LaCd (R-3m) by r²SCAN -> cell length a 5.558 Å, length of lattice vector c 6.798 Å, theoretical density 6.886 g/cm³, ⟨d_NN⟩ 3.399 Å, average distance between Cd and its 8 nearest neighbours 3.402 Å
BaSrTi2O6 (Fm-3m) by GGA-PBEsol -> lowest zone-center optical phonon frequency (negative if imaginary) -133.3 cm-1, ⟨ε_∞⟩ 6.580, orientationally averaged refractive index in the long-wavelength limit 2.565, double refraction (n_e − n_o) 0.000; vs experiment: Ba0.5Sr0.5TiO3 (alloy, Pm-3m): electronic permittivity 5.43 (298 K, square of refractive index, film deposited at 25% OMR, refractive index squared), refractive index 2.45 (film, at 470 nm, 298 K)
MnCoRhGa (F-43m) by r²SCAN -> μ_0M (r2SCAN) 0.00 T
ScH2 (Fm-3m), on the lattice of LuH2 by WC -> near-Fermi-level density of states (DOS, window half-width ≈ 0.2 eV) 0.276 states/eV per atom, average band velocity magnitude at E_F 5.002 10⁵ m/s
LaAc3Fe4O12 (R32) by r2SCAN linear response -> energy width of the spin-wave dispersion from a linear-response (LR) calculation 109 meV, paramagnetic Curie temperature θ_p from linear-response theory -871 K, spin-wave velocity (linear response) 38.8 km/s
AlS (P63mc) by PBE+D3(BJ) -> hole effective mass (harmonic mean over directions) 0.618 mₑ
ordered ZnSe0.5Te0.5 (P-4m2) by GGA-PBEsol (remark: doubtful) -> lattice thermal conductivity in the c direction at 300 K 11.85 W m⁻¹ K⁻¹
LaYCF (R-3m), 4 + 4 superlattice by optB88-vdW -> calculated energy band gap 0.00 eV